Q: What does r2SCAN with HSE06 band edges give for Zn vacancy in ZnSO4 (space group Pnma) (remark: By its imaginary polar vibration the perfect crystal would distort at 0 K, and these numbers are for the undistorted form)?
A: The zero-phonon line energy E_ZPL for capture of an electron by the defect with charge -1 is 4.30 eV, the lattice relaxation energy for electron capture by the -1 charge state is 1.95 eV, the mean phonon energy of the q → q − 1 electron-capture transition with q = -1 is 86 meV, the classical ΔEb for nonradiative electron capture at charge -1 is 0.71 eV, the PL peak position for radiative electron capture by the -1 charge state is 2.35 eV and the emission linewidth at 300 K for electron capture by the -1 charge state is 1.00 eV.